Computed values

Ba3NiO6Zn2 [C2] by PBEsol => cell volume V 391.3 Å³, number of atoms in the cell 24, volume per atom 16.30 Å³
CoFe5Rh2 [I4/mmm] by CHGNet 0.3.0 (machine-learned potential) => cell volume V 202.2 Å³, number of atoms in the cell 16
GaOSc3 [Pm-3m] by r2SCAN+rVV10 => cell volume V 80.90 Å³, number of formula units Z 1, volume per atom 16.18 Å³
CrCs2F6V [I4/mmm] by r2SCAN+U => cell volume V (20 atoms) 326.0 Å³
BaCaMg4P4 [Cmmm] by r2SCAN => cell volume V 456.3 Å³, number of atoms in the cell 20
Bi3La3SeTe2Y3 [Cm] by r2SCAN => cell volume V (Z = 2) 767.9 Å³, volume per atom 32.00 Å³
B2Rh3Tm [P6/mmm] by r2SCAN => cell volume V (6 atoms) 77.46 Å³
Br4CaTl2 [C2/m] by r2SCAN => cell volume V 485.4 Å³, number of atoms in the cell 14
BiO7SbTe2 [C2] by HSE06 => cell volume V (22 atoms) 379.7 Å³, volume per atom 17.26 Å³
Cd5SeTe4 [R3m] by Stillinger-Weber (force field) => cell volume V (hexagonal axes) 979.7 Å³, number of formula units Z 3
Nb7Mo [I4/mmm] by r2SCAN => cell volume V 282.6 Å³, number of atoms in the cell 16, volume per atom 17.66 Å³
Pd3Se2Tl2 [R-3m] by PBE => cell volume V (hexagonal axes, 21 atoms) 461.4 Å³, volume per atom 21.97 Å³
Mg3Be3Se5Te [P3m1] by HSE06 => cell volume V 269.2 Å³, number of atoms in the cell 12
CrO2 [I-42d] by r2SCAN+U => cell volume V (Z = 4) 201.0 Å³, volume per atom 16.75 Å³
ClLi5Te2 [P3m1] by HSEsol => cell volume V (Z = 1) 177.4 Å³
CuRuTb [Imma] by r2SCAN+rVV10 => cell volume V 200.3 Å³, number of atoms in the cell 12
C4Cr2HfSi [P3m1] by TPSS => cell volume V 92.57 Å³, number of atoms in the cell 8
Cd2Hg3Zn3Te8 [P3m1] by PET-MAD-S 1.6 (machine-learned potential) => cell volume V 524.0 Å³, number of atoms in the cell 16, volume per atom 32.75 Å³
MoTe8W3 [P6_3/mmc] by r2SCAN+rVV10 => cell volume V 616.8 Å³, number of formula units Z 2, volume per atom 25.70 Å³
Co3Fe3Pd2 [P3m1] by PBEsol => cell volume V (Z = 1) 95.73 Å³
AsO4Sc [Cmmm] by PET-OMAD-S (machine-learned potential) => cell volume V (12 atoms) 128.9 Å³
BeHgMg2S4 [R3m] by LDA => cell volume V (hexagonal axes, Z = 3) 491.7 Å³
GaN3ScY [Cm] by PET-MAD-S 1.6+D3(BJ) (machine-learned potential) => cell volume V 284.3 Å³, number of formula units Z 4, volume per atom 11.85 Å³
rock-salt PY [Fm-3m] by MACE-MPA-0 (machine-learned potential) => cell volume V 182.2 Å³, number of atoms in the cell 8
TiV2 [Fd-3m] by r2SCAN+rVV10 => cell volume V 354.2 Å³, number of formula units Z 8
GePt2Si [Pmma] by PET-OMAD-S (machine-learned potential) => cell volume V 120.8 Å³, number of formula units Z 2
YZn3C2 [P6/mmm] by PET-OMat-S (machine-learned potential) => cell volume V (6 atoms) 79.06 Å³
BiMoS3 [Amm2] by r2SCAN+rVV10 => cell volume V (60 atoms) 1267 Å³, volume per atom 21.11 Å³
In2Te2Se [R3m] by r2SCAN+rVV10 => cell volume V (hexagonal axes) 482.4 Å³, number of atoms in the cell 15
SiSn3 [Fmm2] by r2SCAN => cell volume V (16 atoms) 525.6 Å³, volume per atom 32.85 Å³
Mg2HgSTe2 [P3m1] by r2SCAN => cell volume V 183.1 Å³, number of formula units Z 1
AgO2Tl [R-3m] by LDA => cell volume V (hexagonal axes, Z = 3) 191.0 Å³